Compound & Space group & Case & Theory & Remark & Result \\
\hline
Li7TaO6 & R3 & F_O, 9b (0.05, 0.68, 0.09) & HSE & - & transition level above valence band (+1/0) 5.17 eV; transition level below conduction band (+1/0) 0.93 eV \\
Li3BN2 & P21/c & C_N, Wyckoff position 4e at (0.07, 0.56, 0.78) & HSE & - & transition level above valence band (+1/0) 0.63 eV; transition level below conduction band (+1/0) 4.07 eV; transition level above valence band (0/-1) 1.68 eV; transition level below conduction band (0/-1) 3.02 eV \\
TmAgSe2 & P212121 & Zr_Tm & DD-RSH-CAM & 4f levels left out & transition level above valence band (+1/0) 1.51 eV; transition level below conduction band (+1/0) 0.78 eV; transition level above valence band (0/-1) 2.19 eV; transition level below conduction band (0/-1) 0.10 eV \\
α-quartz GeO2 & P3121 & N_O-H_i pair & HSE & - & transition level above valence band (+2/+1) 0.08 eV; transition level below conduction band (+2/+1) 5.39 eV; transition level above valence band (+1/0) 1.38 eV; transition level below conduction band (+1/0) 4.09 eV \\
Be2C & Fm-3m & Ga_Be & DD-RSH-CAM & - & transition level above valence band (+1/0) 2.05 eV; transition level below conduction band (+1/0) 0.02 eV \\
sapphire (Al2O3) & - & C_Al-O_i pair & r²SCAN & some electrons of C_Al–O_i(-5) may be the host's own; C_Al–O_i(-5) may not be converged & transition level above valence band (-3/-5) 6.65 eV \\
Ba2SrO3 & Immm & La_Ba & HSE & further charges may be stable & transition level above valence band (+1/0) 3.54 eV; transition level below conduction band (+1/0) 0.00 eV \\
Ba2Nb2O7 & Cmc21 & Ti_Nb, site at 0 0.44 0.99, multiplicity 4, Wyckoff letter a & HSE & - & transition level above valence band (+2/+1) 1.02 eV; transition level below conduction band (+2/+1) 3.24 eV; transition level above valence band (+1/-1) 1.09 eV; transition level below conduction band (+1/-1) 3.17 eV \\